DFT results

Within optB88-vdW, L12 Ir3Ti (space group Pm-3m) is found to have a unit cell volume of 58.17 Å³, a number of atoms in the cell of 4 and a volume per atom of 14.54 Å³. Within DFT (PBEsol), GdAuZn2 (space group Cmcm) is found to have a unit cell volume of 297.0 Å³ and a number of formula units Z of 4. Within PET-OMat-S+D3(BJ) (machine-learned potential), Lu2HgS4 (space group Fd-3m) is found to have a unit cell volume of 1339 Å³, a number of atoms in the cell of 56 and a volume per atom of 23.92 Å³. Within r2SCAN+U, FeO11P3Si (space group R-3c) is found to have a unit cell volume (hexagonal axes, 192 atoms) of 2356 Å³.